C4H3KO4 (No. 57) | r2SCAN+rVV10 | D_calc 1.90 g cm⁻³
LaRh3Si2(110) (No. 74), outermost layer a half layer of Rh, subsurface Si | r2SCAN | E_surf 1.84 J m-2
Mn2PdO6 (P-31m), at 300 K | r2SCAN+U+rVV10 | v_median of heat carriers along the axis of largest κ 3.9 km s⁻¹ | median phonon lifetime (heat-carrying modes, κ_max direction) 24 ps
K2MgB4N4H20 (I41/a), electrons | HSE06 with spin–orbit coupling | thermopower at 600 K for a doping level of 1e+18 cm⁻³ -590 uV/K | thermopower at 600 K for a doping level of 1e+19 cm⁻³ -393 uV/K | thermopower at 600 K for a doping level of 1e+20 cm⁻³ -203 uV/K | thermopower at 600 K for a doping level of 1e+21 cm⁻³ -44 uV/K
L12 Fe3Ge, at 600 K | r2SCAN | cubic anharmonic force as a percentage of the harmonic force at classical thermal displacements 20 | percent 4-phonon contribution to τ⁻¹ of heat-carrying phonons 17 | 100 × κ_C/(κ_P + κ_C) 5
NaCu2CoF6 (No. 1) | r2SCAN+U | Cu 3d PDOS at E_F (states/eV/Cu atom) 1.10 | Co 3d PDOS at E_F (states/eV/Co atom) 0.016 | F 2p PDOS at E_F (states/eV/F atom) 0.064
Gd2I5 (No. 11) | r2SCAN+rVV10 | distance between the nearest gadolinium and iodine atoms 3.07 Å
F-43m GaAs(111)B on P-3m1 La2O3(0001) | r2SCAN+rVV10 with HSE06 band edges | VBO (film − the substrate) 2.57 eV | CBO (film − the substrate) -1.39 eV
Lu(OH)2Cl (No. 11) | r2SCAN+rVV10 | band gap pressure coefficient -5.9 meV/GPa | calculated volumetric deformation potential of the energy gap 0.36 eV | calculated direct-gap volume deformation potential a_V 0.36 eV | B 61.2 GPa
MnCu12Zn3 (No. 123) | r2SCAN | 3d-projected electron count per Mn site in the occupied bands 5.6 | Mn 3d-band center vs. E_F (occupied states) -3.44 eV | 3d-projected electron count per Cu site in the occupied bands 9.8 | Cu 3d-band center vs. E_F (occupied states) -3.25 eV | 3d-projected electron count per Zn site in the occupied bands 10 | Zn 3d-band center vs. E_F (occupied states) -7.74 eV
Al0.0625Ga0.9375N/In0.125Ga0.875N on GaN(10−10) | HSE06 with spin–orbit coupling (remark: this method failed a lab check: barrier for holes) | VBO (first layer − the second layer) -0.188 eV
ordered Hg0.5Cd0.5O (No. 166), N atom occupying an O lattice site | r2SCAN with HSE06 band edges | zero-phonon line for hole capture in charge state -1 1.65 eV | relaxation energy for hole capture in charge state -1 0.32 eV | avg. phonon energy (h⁺ capture at q = -1) 38 meV | photoluminescence peak energy for radiative recombination of a valence-band hole with the defect in charge state -1 1.33 eV